Calculated properties

Q: What does r²SCAN give for AgIn3As2Te2 (P-4m2, tetragonal)?
A: The unit cell volume is 249.4 Å³ and the number of atoms in the cell is 8.

Q: What does PET-OMAD-S+D3(BJ) (machine-learned potential) give for CaGa4O7 (C2/c, monoclinic)?
A: The unit cell volume (48 atoms) is 638.3 Å³.

Task: estimate the vdW-DF2 result for Hf2Ti2SSe7 (P3m1, trigonal).
Answer: unit cell volume 317.1 Å³ and number of formula units Z 1

Task: estimate the r²SCAN result for VPt (Pm-3m, cubic).
Answer: cell volume 30.16 Å³, number of atoms in the cell 2 and volume per atom 15.08 Å³

Q: What does PET-OMat-S (machine-learned potential) give for PtNi2B (Cmcm, orthorhombic)?
A: The cell volume is 171.1 Å³ and the number of atoms in the cell is 16.

Q: What does PBEsol give for BaAu2Bi2 (P21/m, monoclinic)?
A: The cell volume (10 atoms) is 279.5 Å³.

Q: What does r²SCAN give for La4Co3Cu (Pmm2, orthorhombic)?
A: The unit cell volume (8 atoms) is 183.5 Å³.

Task: estimate the r²SCAN result for LaBiFeAlO6 (R3, rhombohedral) (remark: not the ground state).
Answer: volume of the conventional unit cell (hexagonal axes, Z = 3) 347.9 Å³

Task: estimate the BEEF-vdW result for MnP-type NiSi (Pnma).
Answer: volume of the conventional unit cell 98.23 Å³ and number of atoms in the cell 8

Q: What does r²SCAN give for LiGaSi2O6 clinopyroxene (C2/c, monoclinic)?
A: The cell volume V (Z = 4) is 406.4 Å³.

Task: estimate the PET-OMat-S (machine-learned potential) result for ScGa3C3 (P63/mmc).
Answer: unit-cell volume (14 atoms) 172.2 Å³

Task: estimate the PBEsol result for TlSiP (R3m, rhombohedral).
Answer: cell volume (hexagonal axes, Z = 6) 438.5 Å³

Q: What does r²SCAN give for YGa3N4 (Pmm2)?
A: The cell volume V (Z = 1) is 103.2 Å³.

Task: estimate the r2SCAN+SOC result for La3Y3MgIn2Al3 (Imm2, orthorhombic).
Answer: volume of the unit cell 652.5 Å³ and number of formula units Z 2

Task: estimate the PET-OMAD-S (machine-learned potential) result for YLuPt2Sb2 (P-4m2, tetragonal).
Answer: volume of the unit cell 137.1 Å³ and number of formula units Z 1

Q: What does HSE06 give for Ba3GeS4 (Pmn21, orthorhombic)?
A: The volume of the unit cell (Z = 2) is 502.9 Å³ and the volume per atom is 31.43 Å³.

Task: estimate the r2SCAN+rVV10 result for CaCu6Ge2 (P4/mmm, tetragonal).
Answer: cell volume V 130.8 Å³ and number of atoms in the cell 9

Q: What does r2SCAN+rVV10 give for GaIrSe3 (R3m, rhombohedral)?
A: The unit-cell volume (hexagonal axes) is 328.5 Å³ and the number of atoms in the cell is 15.

Q: What does r2SCAN+rVV10 give for PbIBr (Pnma, orthorhombic)?
A: The cell volume is 392.6 Å³ and the number of atoms in the cell is 12.

Task: estimate the r2SCAN+rVV10 result for SnPd4Te5Se5 (P3m1).
Answer: unit cell volume 348.6 Å³ and number of formula units Z 1

Task: estimate the PBE+D3(BJ) result for TiGeS3Se (P3m1, trigonal).
Answer: volume of the conventional unit cell 117.5 Å³ and number of atoms in the cell 6

Task: estimate the PBE+D3(BJ) result for coloradoite (HgTe).
Answer: conventional cell volume (Z = 4) 271.8 Å³

Task: estimate the HSEsol result for orthorhombic Ru2Si3.
Answer: cell volume (Z = 8) 532.0 Å³ and volume per atom 13.30 Å³

Task: estimate the r2SCAN+rVV10 result for CsCl-type RbCl.
Answer: cell volume (2 atoms) 58.68 Å³ and volume per atom 29.34 Å³

Q: What does HSE06 give for Ba2ZrSnO6 (P4/mmm)?
A: The conventional cell volume (20 atoms) is 287.6 Å³ and the volume per atom is 14.38 Å³.

Task: estimate the PBEsol result for In4P3Bi (P-43m, cubic).
Answer: unit cell volume (8 atoms) 225.6 Å³

Task: estimate the PBE+D3(BJ) result for In3AlO6 (R3, rhombohedral).
Answer: conventional cell volume (hexagonal axes) 352.4 Å³ and number of formula units Z 3

Q: What does SCAN give for TaVW2 (Pmmm, orthorhombic)?
A: The cell volume V is 61.74 Å³, the number of atoms in the cell is 4 and the volume per atom is 15.44 Å³.

Q: What does r2SCAN+SOC give for Hf3TaPd2Sb6 (Fmm2, orthorhombic)?
A: The unit cell volume (Z = 4) is 1040 Å³.

Q: What does PBEsol give for ZnSnAsSb (R3m, rhombohedral)?
A: The volume of the conventional unit cell (hexagonal axes, 12 atoms) is 332.7 Å³ and the volume per atom is 27.72 Å³.

Q: What does rigid-ion Morse (force field) give for CaBaTi2O6 (P4/mmm, tetragonal)?
A: The volume of the unit cell is 121.1 Å³ and the number of formula units Z is 1.

Q: What does r2SCAN+rVV10 give for NaInTe2 (R-3m, rhombohedral)?
A: The unit-cell volume (hexagonal axes, 12 atoms) is 356.8 Å³ and the volume per atom is 29.73 Å³.